Simulation summary

MgZr2Cu (P4mm) by DFT-r2SCAN → ΔE_f -0.07 eV/atom
In3Al2PAs4 (Imm2) by DFT-PBEsol → lowest zone-centre optic mode frequency (negative when imaginary) 45.24 cm⁻¹
TiS3 (P2_1/m) by r²SCAN+D3 (remark: the highest of several in any direction) → longitudinal optical phonon frequency at the Γ point 573 cm⁻¹
La2Bi(1 0 1) surface (I4/mmm), terminated by half a layer of La, with La and Bi beneath by r²SCAN+rVV10 → azimuthally averaged tensile surface stress 0.9 N/m